Cs2SrPu3O12 (R-3m, rhombohedral); r²SCAN shifted to the HSE06 gap; refractive index for 589 nm light polarised normal to the c axis 2.31; refractive index along the c axis at 589 nm 2.09
BaS3O9 (P21, monoclinic), negative charge carriers (e⁻); r²SCAN + SOC (remark: The electrons are so heavy that they may hop rather than move in bands, which the calculation assumes); Seebeck coefficient at 600 K and a carrier concentration of 1e+18 cm⁻³ -766 μV K⁻¹; Seebeck coefficient at 600 K and a carrier concentration of 1e+19 cm⁻³ -568 μV K⁻¹; Seebeck coefficient at 600 K and a carrier concentration of 1e+20 cm⁻³ -369 μV K⁻¹; Seebeck coefficient at 600 K and a carrier concentration of 1e+21 cm⁻³ -164 μV K⁻¹
V2RhPt3 (Pmm2); PET-OMat-S (machine-learned potential); frequency of the lowest Γ-point optical mode (negative values denote imaginary frequencies) 61.38 cm⁻¹
NaCuZrTe3 (Pnma, orthorhombic), substitutional antimony on the tellurium site (next to 2 Na and 3 Zr), on 1 of 24 sublattice sites; HSE06; calculated largest gap near EF 0.233 eV; calculated electronic gap between occupied and empty levels 0.000 eV